DFT results

[DFT (r2SCAN)] ferroelectric RbH2PO4 (Fdd2): vibrational entropy S_vib at T = 50 K = 20.0 J/(mol K), vibrational entropy S_vib at T = 100 K = 51.2 J/(mol K), vibrational entropy S_vib at T = 200 K = 102.4 J/(mol K), vibrational entropy S_vib at T = 298 K = 141.6 J/(mol K), vibrational entropy S_vib at T = 600 K = 232.8 J/(mol K), vibrational entropy S_vib at T = 1000 K = 316.8 J/(mol K)
[PET-OMAD-S (machine-learned potential)] HfPdSi (Pnma): average linear thermal expansion coefficient at 300 K = 8.877 ppm/°C, mode-averaged Grüneisen parameter at T = 300 K = 1.841, constant-pressure heat capacity (Cp) at 300 K = 69.21 J/(mol K), S(298.15 K) = 91.05 J/(mol K)
[r2SCAN+U] K2MnF5·H2O (#11): heat capacity at 50 K and constant volume = 57 J/(mol K), heat capacity at 100 K and constant volume = 119 J/(mol K), heat capacity at 200 K and constant volume = 182 J/(mol K), heat capacity at 298 K and constant volume = 209 J/(mol K), heat capacity at 600 K and constant volume = 240 J/(mol K), heat capacity at 1000 K and constant volume = 253 J/(mol K)
[DFT (r2SCAN)] CoNiRh14 (Amm2): energy above hull (E_hull) = 37 meV per atom, cohesion energy = 5.31 eV atom⁻¹, total DOS at the Fermi energy = 1.23 per eV per atom, bare Sommerfeld coefficient = 46.4 mJ/(mol K²), theoretical density = 12 g/cm3
[DFT (r2SCAN)] YScAgAl (F-43m): energy above hull (E_hull) = 39 meV per atom, cohesion energy = 4.01 eV atom⁻¹, total DOS at the Fermi energy = 0.59 per eV per atom, bare Sommerfeld coefficient = 5.52 mJ/(mol K²), theoretical density = 5.06 g/cm3
[PBEsol+DMFT] TaTiGe (P-62m): γ = 4.407 mJ/(mol K²)
[DFT (r2SCAN)] MnP-type AsMo: energy above hull (E_hull) = 44 meV per atom, cohesion energy = 4.52 eV atom⁻¹, total DOS at the Fermi energy = 0.51 per eV per atom, bare Sommerfeld coefficient = 2.40 mJ/(mol K²), theoretical density = 8.72 g/cm3
[PBEsol+DMFT] Ir8Nb (#139): γ = 17.883 mJ/(mol K²)
[DFT (r2SCAN)] Cu14NiSi (#38): energy above hull (E_hull) = 31 meV per atom, cohesion energy = 4.02 eV atom⁻¹, total DOS at the Fermi energy = 0.32 per eV per atom, bare Sommerfeld coefficient = 12.2 mJ/(mol K²), theoretical density = 8.91 g/cm3
[PET-OMAD-S (machine-learned potential)] CLaSi2Ti2 (#123): lowest zone-centre optic mode frequency (negative when imaginary) = 134.7 cm⁻¹, average linear thermal expansion coefficient at 300 K = 7.811 ppm/°C, mode-averaged Grüneisen parameter at T = 300 K = 1.311, constant-pressure heat capacity (Cp) at 300 K = 129.78 J/(mol K), S(298.15 K) = 143.94 J/(mol K)
[DFT (r2SCAN)] Ruddlesden–Popper NaO4PrTi: heat capacity at 50 K and constant volume = 27.3 J/(mol K), heat capacity at 100 K and constant volume = 67.9 J/(mol K), heat capacity at 200 K and constant volume = 116.9 J/(mol K), heat capacity at 298 K and constant volume = 140.0 J/(mol K), heat capacity at 600 K and constant volume = 163.8 J/(mol K), heat capacity at 1000 K and constant volume = 170.1 J/(mol K)
[DFT (r2SCAN)] hexagonal B2Mg: average linear thermal expansion coefficient at 300 K = 7.923 ppm/°C, mode-averaged Grüneisen parameter at T = 300 K = 1.272, constant-pressure heat capacity (Cp) at 300 K = 48.69 J/(mol K), S(298.15 K) = 33.15 J/(mol K) [lab value: linear thermal expansion coefficient = 8.1 10⁻⁶/K, heat capacity = 11.43 cal/(mol K) (293 K), standard entropy = 8.6 cal/(mol K) (298 K)]
[DFT (r2SCAN)] CuGa4Mg2Pd (#38): energy above hull (E_hull) = 0.0 meV per atom, cohesion energy = 3.18 eV atom⁻¹, total DOS at the Fermi energy = 0.23 per eV per atom, bare Sommerfeld coefficient = 4.40 mJ/(mol K²), theoretical density = 6.30 g/cm3
[DFT (r2SCAN)] AuLa2PdRh (#11): energy above hull (E_hull) = 103 meV per atom, cohesion energy = 4.92 eV atom⁻¹, total DOS at the Fermi energy = 0.71 per eV per atom, bare Sommerfeld coefficient = 8.35 mJ/(mol K²), theoretical density = 9.26 g/cm3, formation energy per atom including spin-orbit coupling = -0.760 eV atom⁻¹
[DFT (r2SCAN)] InIrPdZn (#47): energy above hull (E_hull) = 66 meV per atom, cohesion energy = 4.13 eV atom⁻¹, total DOS at the Fermi energy = 0.26 per eV per atom, bare Sommerfeld coefficient = 2.44 mJ/(mol K²), theoretical density = 12.88 g/cm3, formation energy per atom including spin-orbit coupling = -0.343 eV atom⁻¹
[DFT (r2SCAN)] MgPt3Zn2 (#123): energy above hull (E_hull) = 6 meV per atom, cohesion energy = 4.34 eV atom⁻¹, total DOS at the Fermi energy = 0.20 per eV per atom, bare Sommerfeld coefficient = 2.82 mJ/(mol K²), theoretical density = 14.06 g/cm3, formation energy per atom including spin-orbit coupling = -0.692 eV atom⁻¹